Computed values

Compound  Symmetry  System  Theory  Share of polar phonons in the pure crystal's scattering of holes at 300 K [%]  Rate at which polar phonons scatter holes in the pure crystal at 300 K [per ps]  Seebeck coefficient with 10¹⁹ holes per cm³ at 300 K by AMSET [μV/K]
rhombohedral GeI₂La₂  R3̄m  temperature: 300, bands: hse06, carriers: holes, doping: 19  AMSET (r²SCAN's bands fitted to HSE06's, with spin-orbit coupling)  89  104.4  312
Li6MgO4  P42/nmc  temperature: 300, bands: hse06, carriers: holes, doping: 19  AMSET (r²SCAN's bands fitted to HSE06's, with spin-orbit coupling)  82  84.7  501